{"compound": "CaSnO3", "space_group": "Cmcm", "method": "r2SCAN's harmonic phonons", "zero-point shift of the gap at a fixed lattice, with r2SCAN's phonons [meV]": -503, "shift of the gap at 300 K at a fixed lattice, with r2SCAN's phonons [meV]": -623}